Calculated properties

Cu2HgGeSeS3 [Cm] | HSE06 | calculated energy band gap: 0.94 eV
K₅AtO₆ [C2/m] | HSE06 | calculated energy band gap: 2.61 eV